Computed values

r2SCAN+rVV10 shifted to the HSE06 gap gives Cs2LiLuCl6 (Fm-3m) an energy at which direct absorption first reaches 10 per micrometre of 7.01 eV, a direct optical absorption coefficient α at λ = 589 nm of 0.00 per μm and an ideal solar cell efficiency η (thickness L = 0.5 μm, direct absorption) of 0.0 %.
r2SCAN with HSE06 band edges predicts that the point defect Si_Ge in α-PbO2-type GeO2 has an emission FWHM at room temperature for electron capture in charge state +1 of 0.72 eV.
evGW0@r2SCAN predicts that PbAg2SnS4 (#23) (initial structure: I222 (form 1)) has a calculated E_g^dir of 0.932 eV.
r²SCAN predicts that MnCr2GeS6 (#146) has an electron effective mass m_n* (density of states) of 1.6 mₑ, an effective conduction band density of states (300 K) of 5e+19 cm⁻³, a ΔE to next CB (same spin) of 0.28 eV, a separation between the spin-up and spin-down conduction band minima of 0.07 eV, an effective mass of a hole (m*_h) of 1.4 mₑ and a hole density-of-states effective mass of 1.6 mₑ.